With DFT-HSE06, we obtain for Ag6MnF12 (R-3) a calculated single-spin-channel band gap of 3.63 eV.
Calculations on triclinic ZnAu7Ag4 (P-1) with DFT-r2SCAN yield a ρλ along the worst axis of 13.8 ×10⁻¹⁶ Ω m².
With DFT-r2SCAN, we obtain for the (11-24) facet of Ni2In-type GaPtMn an electron work function of 4.39 eV.
With DFT-HSE06, we obtain for orthorhombic Hg2AgBSe3S (Pmn21) a highest Gamma-point phonon wavenumber of the calculated cell of 654.4 cm^-1 and an excess enthalpy over a mechanical mixture of Pmn21 AgHg2BS4 and Pmn21 AgHg2BSe4 of -5.044 meV/atom.
Calculations on orthorhombic Nb2AmFrO7 (Pmc21) with DFT-r2SCAN yield an energy above hull (E_hull) of 17 meV/atom, a density ρ of 7.42 g cm⁻³ and a formation energy E_f calculated with spin–orbit coupling (SOC) of -2.957 eV per atom.
With r²SCAN+rVV10, we obtain for Ba2TiO4(001)/BaO(100) a work of separation per unit area of 0.630 J m⁻², a closest atomic contact across the interface of 2.61 Å and a dipole-induced potential shift at the interface of -0.0856 eV.
With r²SCAN with HSE06 band edges, we obtain for Ga-site Ce in rhombohedral IGZO (ZnInGaO4) (R3m) (in the growth that favours it most) (remark: further charges may be stable) an E_form at the VBM (q = +1) of -0.76 eV.
Calculations on rhombohedral YCe3Rb3S8 (R-3m) with r²SCAN+rVV10 yield a Js of 0.051 T and a degree of spin polarisation at the Fermi energy of 100 %.
With DFT-r2SCAN, we obtain for monoclinic MoCaN3 (C2/m) (at 300 K) a frequency at 50% cumulative lattice thermal conductivity for 100 nm grains of 102 cm^-1 and a frequency at 90% cumulative lattice thermal conductivity for 100 nm grains of 250 cm^-1.
With r²SCAN with HSE06's shift, we obtain for glassy Zn–Ga–Al–O (29.9 at.% Zn, 10.6 at.% Ga, 5.5 at.% Al and 54 at.% O) (remark: a learned potential made the glass) a refractive index (633 nm) of 1.921.
Calculations on monoclinic MgGeP2O8 (C2/m) with DFT-r2SCAN yield an E_f of -2.38 eV per atom.
With MACE-MPA-0+D3(BJ) (machine-learned potential), we obtain for rhombohedral Cd5Se2Te3 (R3m) a volume of 32.6 Å³/atom.
Calculations on the 193Ir Mössbauer spectrum of MgNbIr2 (P4/mmm) with DFT-r2SCAN yield a δ(Ir) relative to metallic Ir of 0.80 mm/s.
With r²SCAN with hybrid band edges, we obtain for amorphous Lu0.7Hf0.3O1.65 on 4H-SiC (remark: a learned potential made the glass; this method failed a lab check: barrier for electrons) a CBO (Lu0.7Hf0.3O1.65 − 4H-SiC) of 0.486 eV.
Calculations on tetragonal ZnAgAsO4 (I-4) with DFT-HSE06 yield a calculated minimum direct band gap of 3.408 eV.
With r²SCAN + spin-orbit coupling, we obtain for hole carriers in alpha-beryllium diiodide (Ibam) a highest power factor normalised by the relaxation time at 300 K of 7.6 ×10¹⁰ W/(m K² s), a highest power factor normalised by the relaxation time at 600 K of 19 ×10¹⁰ W/(m K² s) and a highest power factor normalised by the relaxation time at 900 K of 25 ×10¹⁰ W/(m K² s).